DFT results

r2SCAN+rVV10 predicts that Ag3 Rb1 Se4 Zr1 (P4̄3m, cubic) has a field gradient Vzz (Rb) of 0.00 ×10²¹ V/m², a field gradient Vzz (Ag) of -3.71 ×10²¹ V/m², a field gradient's asymmetry (Ag) of 0.00, a field gradient Vzz (Zr) of 0.00 ×10²¹ V/m², a field gradient Vzz (Se) of -13.1 ×10²¹ V/m² and a field gradient's asymmetry (Se) of 0.00.

r2SCAN+rVV10 gives O1 Rb2 S2 Si1 (C2/m, monoclinic) a field gradient Vzz (Si) of 3.46 ×10²¹ V/m², a field gradient's asymmetry (Si) of 0.19, a field gradient Vzz (O) of 6.25 ×10²¹ V/m², a field gradient's asymmetry (O) of 0.94, a quadrupole coupling size (O) of 3.87 MHz and a highest NQR line (O) of 1.03 MHz.

r2SCAN+rVV10 predicts that SbCl3F2 (I4) has a field gradient Vzz (Sb) of -13.7 ×10²¹ V/m², a field gradient's asymmetry (Sb) of 0.93, a quadrupole coupling size (Sb) of 179 MHz and a highest NQR line (Sb) of 48.0 MHz.

r2SCAN meta-GGA predicts that N6 Pa2 Sr3 Zr1 (C2/m, monoclinic) has a field gradient Vzz (Zr) of 4.74 ×10²¹ V/m², a field gradient's asymmetry (Zr) of 0.05, a quadrupole coupling size (Zr) of 20.2 MHz and a highest NQR line (Zr) of 6.05 MHz.

r2SCAN meta-GGA gives Li2 N2 Sn1 (P3̄m1, trigonal) a field gradient Vzz (Li) of 0.017 ×10²¹ V/m², a field gradient's asymmetry (Li) of 0.00, a quadrupole coupling size (Li) of 0.016 MHz, a highest NQR line (Li) of 0.008 MHz, a field gradient Vzz (Sn) of 1.34 ×10²¹ V/m² and a field gradient's asymmetry (Sn) of 0.00.

r2SCAN meta-GGA gives Ca1 Pd2 Zn4 (P4₂/mnm, tetragonal) a field gradient Vzz (Ca) of 1.75 ×10²¹ V/m², a field gradient's asymmetry (Ca) of 0.75, a quadrupole coupling size (Ca) of 1.73 MHz, a highest NQR line (Ca) of 0.348 MHz, a field gradient Vzz (Pd) of 11.6 ×10²¹ V/m² and a field gradient's asymmetry (Pd) of 0.18.

r2SCAN meta-GGA gives Ca3 Ni1 Si3 (C2/m, monoclinic) a field gradient Vzz (Ni) of 2.19 ×10²¹ V/m², a field gradient's asymmetry (Ni) of 0.04, a quadrupole coupling size (Ni) of 8.59 MHz and a highest NQR line (Ni) of 4.30 MHz.

r2SCAN meta-GGA gives Hf1 K2 S4 Y1 (P2/m, monoclinic) a field gradient Vzz (Y) of 1.67 ×10²¹ V/m², a field gradient's asymmetry (Y) of 0.47, a field gradient Vzz (Hf) of 2.94 ×10²¹ V/m², a field gradient's asymmetry (Hf) of 0.67, a quadrupole coupling size (Hf) of 240 MHz and a highest NQR line (Hf) of 49.0 MHz.

r2SCAN meta-GGA predicts that Al2 Ga1 Rh1 Sc3 Si2 (Amm2, orthorhombic) has a field gradient Vzz (Al) of -2.50 ×10²¹ V/m², a field gradient's asymmetry (Al) of 0.53, a quadrupole coupling size (Al) of 8.87 MHz, a highest NQR line (Al) of 2.54 MHz, a field gradient Vzz (Si) of -2.38 ×10²¹ V/m² and a field gradient's asymmetry (Si) of 0.59.

r2SCAN meta-GGA gives Chevrel phase LiMo6Se8 (R-3) a field gradient Vzz (Li) of -0.17 ×10²¹ V/m², a field gradient's asymmetry (Li) of 0.00, a quadrupole coupling size (Li) of 0.163 MHz, a highest NQR line (Li) of 0.081 MHz, a field gradient Vzz (Mo) of 2.83 ×10²¹ V/m² and a field gradient's asymmetry (Mo) of 0.26.

r2SCAN+U predicts that Co1 La5 O16 Re3 (P1̄, triclinic) has a field gradient Vzz (Co) of -9.65 ×10²¹ V/m², a field gradient's asymmetry (Co) of 0.82, a quadrupole coupling size (Co) of 98.0 MHz and a highest NQR line (Co) of 19.5 MHz.

r2SCAN meta-GGA gives Ba1 Ga3 Sn1 (I4mm, tetragonal) a field gradient Vzz (Ba) of 2.02 ×10²¹ V/m², a field gradient's asymmetry (Ba) of 0.00, a quadrupole coupling size (Ba) of 11.5 MHz, a highest NQR line (Ba) of 5.76 MHz, a field gradient Vzz (Sn) of -0.47 ×10²¹ V/m² and a field gradient's asymmetry (Sn) of 0.00.

r2SCAN meta-GGA gives MoCoIr2 (Amm2) a field gradient Vzz (Co) of -2.19 ×10²¹ V/m², a field gradient's asymmetry (Co) of 0.46, a quadrupole coupling size (Co) of 22.3 MHz and a highest NQR line (Co) of 4.67 MHz.

r2SCAN meta-GGA gives EuY3 (Imm2) a field gradient Vzz (Eu) of 4.13 ×10²¹ V/m², a field gradient's asymmetry (Eu) of 0.96, a quadrupole coupling size (Eu) of 90.2 MHz and a highest NQR line (Eu) of 24.0 MHz.

r2SCAN meta-GGA predicts that Sr3FeN3 (Cmcm) has a field gradient Vzz (Fe) of -9.21 ×10²¹ V/m² and a field gradient's asymmetry (Fe) of 0.26.

r2SCAN+rVV10 predicts that Ag1 Cl6 Li1 Pb1 (P3̄1c, trigonal) has a field gradient Vzz (Pb) of 1.63 ×10²¹ V/m², a field gradient's asymmetry (Pb) of 0.00, a field gradient Vzz (Cl) of 18.3 ×10²¹ V/m², a field gradient's asymmetry (Cl) of 0.46, a quadrupole coupling size (Cl) of 36.1 MHz and a highest NQR line (Cl) of 18.7 MHz.

r2SCAN+rVV10 gives I2 La2 Mg1 N2 (I4/mmm, tetragonal) a field gradient Vzz (I) of 2.92 ×10²¹ V/m², a field gradient's asymmetry (I) of 0.00, a quadrupole coupling size (I) of 48.5 MHz and a highest NQR line (I) of 14.6 MHz.

r2SCAN+rVV10 gives C₁₈H₃₀CdN₄O₆S₂ (P1̄, triclinic) a field gradient Vzz (Cd) of 11.8 ×10²¹ V/m², a field gradient's asymmetry (Cd) of 0.60, a field gradient Vzz (S) of 1.11 ×10²¹ V/m², a field gradient's asymmetry (S) of 0.78, a quadrupole coupling size (S) of 1.86 MHz and a highest NQR line (S) of 1.02 MHz.

r2SCAN meta-GGA gives NaBaAsF6 (P312) a field gradient Vzz (F) of 7.51 ×10²¹ V/m² and a field gradient's asymmetry (F) of 0.13.

r2SCAN meta-GGA gives Co2 Y1 Zn3 (Imma, orthorhombic) a field gradient Vzz (Y) of 10.3 ×10²¹ V/m², a field gradient's asymmetry (Y) of 0.24, a field gradient Vzz (Co) of 2.45 ×10²¹ V/m², a field gradient's asymmetry (Co) of 0.62, a quadrupole coupling size (Co) of 24.9 MHz and a highest NQR line (Co) of 5.11 MHz.

r2SCAN meta-GGA predicts that Mg1 N4 Re1 Sr2 (P2₁/m, monoclinic) has a field gradient Vzz (Mg) of 0.47 ×10²¹ V/m², a field gradient's asymmetry (Mg) of 0.34, a quadrupole coupling size (Mg) of 2.27 MHz, a highest NQR line (Mg) of 0.667 MHz, a field gradient Vzz (Re) of -14.5 ×10²¹ V/m² and a field gradient's asymmetry (Re) of 0.85.

r2SCAN meta-GGA gives Au6 La1 (C2/c, monoclinic) a field gradient Vzz (La) of 6.55 ×10²¹ V/m², a field gradient's asymmetry (La) of 0.17, a quadrupole coupling size (La) of 32.6 MHz and a highest NQR line (La) of 6.97 MHz.

r2SCAN meta-GGA predicts that SrIr2Ga2 (Fddd) has a field gradient Vzz (Sr) of -7.06 ×10²¹ V/m², a field gradient's asymmetry (Sr) of 0.72, a quadrupole coupling size (Sr) of 52.1 MHz, a highest NQR line (Sr) of 8.31 MHz, a field gradient Vzz (Ga) of 14.4 ×10²¹ V/m² and a field gradient's asymmetry (Ga) of 0.73.

r2SCAN+rVV10 gives C₁₃H₂₁NO₂S₂ (P2₁, monoclinic) a field gradient Vzz (N) of -10.6 ×10²¹ V/m², a field gradient's asymmetry (N) of 0.30, a quadrupole coupling size (N) of 5.23 MHz and a highest NQR line (N) of 4.32 MHz.

r2SCAN+rVV10 gives Ca1 Nb1 Rh1 (P4/nmm, tetragonal) a field gradient Vzz (Ca) of -2.98 ×10²¹ V/m², a field gradient's asymmetry (Ca) of 0.00, a quadrupole coupling size (Ca) of 2.94 MHz, a highest NQR line (Ca) of 0.629 MHz, a field gradient Vzz (Nb) of 1.52 ×10²¹ V/m² and a field gradient's asymmetry (Nb) of 0.00.

r2SCAN+rVV10 gives Mo1 Se4 Te2 W2 (P3m1, trigonal) a field gradient Vzz (Mo) of -8.03 ×10²¹ V/m², a field gradient's asymmetry (Mo) of 0.00, a quadrupole coupling size (Mo) of 4.27 MHz and a highest NQR line (Mo) of 1.28 MHz.

r2SCAN meta-GGA predicts that Cu1 Ge6 Yb2 (C2/m, monoclinic) has a field gradient Vzz (Cu) of -2.05 ×10²¹ V/m², a field gradient's asymmetry (Cu) of 0.19, a quadrupole coupling size (Cu) of 10.9 MHz and a highest NQR line (Cu) of 5.49 MHz.

r2SCAN meta-GGA gives Na2PbHf3O8 (R3m) a field gradient Vzz (Pb) of -4.06 ×10²¹ V/m², a field gradient's asymmetry (Pb) of 0.00, a field gradient Vzz (Hf) of 28.7 ×10²¹ V/m², a field gradient's asymmetry (Hf) of 0.51, a quadrupole coupling size (Hf) of 2336 MHz and a highest NQR line (Hf) of 487 MHz.

r2SCAN+rVV10 predicts that Cl2 Pt1 S6 (P1̄, triclinic) has a field gradient Vzz (Cl) of 22.4 ×10²¹ V/m², a field gradient's asymmetry (Cl) of 0.07, a quadrupole coupling size (Cl) of 44.2 MHz and a highest NQR line (Cl) of 22.1 MHz.

r2SCAN meta-GGA gives Pd5 Sb1 (C2/m, monoclinic) a field gradient Vzz (Sb) of -4.04 ×10²¹ V/m², a field gradient's asymmetry (Sb) of 0.26, a quadrupole coupling size (Sb) of 53.1 MHz and a highest NQR line (Sb) of 15.7 MHz.

r2SCAN+rVV10 gives Cs2 Sc2 Se6 Zr1 (C2/m, monoclinic) a field gradient Vzz (Cs) of -13.8 ×10²¹ V/m², a field gradient's asymmetry (Cs) of 0.00, a quadrupole coupling size (Cs) of 1.14 MHz, a highest NQR line (Cs) of 0.245 MHz, a field gradient Vzz (Sc) of -0.22 ×10²¹ V/m² and a field gradient's asymmetry (Sc) of 0.12.

r2SCAN meta-GGA predicts that Ca1 Rh1 Sb2 (P4/nmm, tetragonal) has a field gradient Vzz (Ca) of -0.92 ×10²¹ V/m², a field gradient's asymmetry (Ca) of 0.00, a quadrupole coupling size (Ca) of 0.908 MHz, a highest NQR line (Ca) of 0.194 MHz, a field gradient Vzz (Rh) of -0.21 ×10²¹ V/m² and a field gradient's asymmetry (Rh) of 0.00.